Computed values

| crystal | space group | system | experimental value | method | remark | result |
|---|---|---|---|---|---|---|
| BaSiF6 | R-3m | under uniaxial strain of +3% in the [0001] direction, other dimensions fixed | - | HSE06 | - | computed minimum vertical band gap 9.780 eV; E_strain 3.871 meV per atom; longitudinal stress in uniaxial tension (+) or compression (−) 2.879 GPa |
| YSi2TaO8 | I-4m2 | - | - | DD-RSH-CAM | - | computed minimum vertical band gap 6.778 eV |
| magnesium cadmium sulfide (MgCdS2) | P3m1 | at the lattice parameters of MgZnS2 | - | evGW0@r2SCAN | - | computed minimum vertical band gap 3.995 eV |
| cesium rubidium bromide (CsRb2Br3) | P-3m1 | - | - | HSE06 | - | computed minimum vertical band gap 5.401 eV |
| sodium vanadium nitride (NaVN2) | Fd-3m | - | - | HSE03 | - | computed minimum vertical band gap 1.132 eV |
| calcium potassium selenide (CaK2Se2) | P-3m1 | - | - | HSE06 | - | computed minimum vertical band gap 3.037 eV; hole effective mass m_h* harmonically averaged over directions 2.296 mₑ |
| strontium calcium magnesium phosphide (SrCaMgP2) | Cmc2_1 | (010)-oriented surface, 8.2 Å thick film | - | HSE06 | - | computed minimum vertical band gap 1.475 eV |
| C6H2B2Cl2Se4 | P-1 | at a pressure of 2 GPa | - | rVV10 | - | computed minimum vertical band gap 2.565 eV |
| Cd2GeSiN4 | I-42m | at the lattice parameters of Zn2GeSiN4 | - | HSE06 | - | computed minimum vertical band gap 2.709 eV |
| AlVO4 | Cmcm | (110) surface, 9.1 Å film | - | HSE06 | - | computed minimum vertical band gap 2.873 eV |
| C12H12N2Te2 | P-1 | at a pressure of 2 GPa | - | LDA | - | computed minimum vertical band gap 1.050 eV |
| copper gallium aluminum oxide (Cu2GaAlO4) | P-3m1 | under biaxial strain of +1.6% in the (0001) plane | - | GW (G0W0@PBE) | - | computed minimum vertical band gap 3.441 eV |
| BeAl2SiN4 | I-42m | - | - | revM11 | - | computed minimum vertical band gap 10.22 eV |
| BeAg2TiO4 | I-42m | - | - | HSE06 | - | computed minimum vertical band gap 2.933 eV |
| Au2HgSiS3Te | Cm | under biaxial strain of +1.5% in the (001) plane | - | SCAN+rVV10 | doubtful: the gap is so narrow that the bands may be crossed or inverted | computed minimum vertical band gap 0.230 eV |
| diamond (C) | - | under uniaxial strain of +2.4% in the [111] direction | unstrained C (diamond, Fd-3m): smallest direct gap = 7.4 eV (298 K) | HSE06 | - | computed minimum vertical band gap 6.369 eV |
| FePSe | P21/c | - | - | HSE06 | - | computed minimum vertical band gap 1.383 eV; hole effective mass m_h* harmonically averaged over directions 1.255 mₑ |
| lanthanum yttrium tantalum oxide (LaYTa2O8) | P2 | under biaxial strain of +1.2% in the (001) plane | - | DD-RSH-CAM | - | computed minimum vertical band gap 7.063 eV |
| C4H4TlI3N2 | P-1 | at 4 GPa | - | HSE06+D3(BJ) | - | computed minimum vertical band gap 2.340 eV |
| Mg5SSeTe3 | R3m | under uniaxial strain of +1.6% in the [0001] direction, other dimensions fixed | - | GW (G0W0@PBEsol) | - | computed minimum vertical band gap 2.709 eV |
| potassium silver zirconium fluoride (KAgZrF6) | P312 | at a pressure of 5 GPa | - | PBEsol | - | computed minimum vertical band gap 3.205 eV |
| magnesium cadmium selenide (Mg2CdSe3) | C2/m | - | - | LDA | - | computed minimum vertical band gap 0.714 eV |
| B4P2AsSb | P-4m2 | under uniaxial strain of -4.5% in the [001] direction | - | PBE0 | - | computed minimum vertical band gap 1.971 eV |
| In2AlGaP2Sb2 | Cm | (010) plane strained biaxially by -2.4%, remaining dimensions unchanged | - | TPSSh | - | computed minimum vertical band gap 1.321 eV |
| CaHfV2O8 | I-4m2 | - | - | HSE06 | - | computed minimum vertical band gap 4.075 eV |
| barium strontium indium arsenide (Ba2SrIn2As4) | C2/m | (001) plane strained biaxially by +2.4%, remaining dimensions unchanged | - | Hartree-Fock | - | computed minimum vertical band gap 5.627 eV |
| bismuth sulfide (Bi2S3) | R-3m | - | Bi2S3 (Pnma): smallest direct gap = 1.7 eV (electrodeposited film) | HSE06+D3 | - | computed minimum vertical band gap 1.447 eV |
| potassium silver zinc sulfide (KAgZnS2) | P2/c | at the lattice parameters of KAgCdS2 | - | DD-RSH-CAM | - | computed minimum vertical band gap 4.289 eV |
| scandium hafnium tantalum oxide (ScHfTaO6) | P-31c | under biaxial strain of -1.5% in the (0001) plane | - | ωB97X | - | computed minimum vertical band gap 10.69 eV |
| B4N2PAs | P3m1 | - | - | HSE06 | doubtful | computed minimum vertical band gap 0.616 eV |
| magnesium sulfide (MgS2) | Pa-3 | (001)-oriented surface, 15.2 Å thick film | - | LDA | - | computed minimum vertical band gap 2.466 eV |
| CaGa2SiN4 | I-42m | - | - | HSE06 | - | computed minimum vertical band gap 3.517 eV; hole effective mass m_h* harmonically averaged over directions 0.933 mₑ |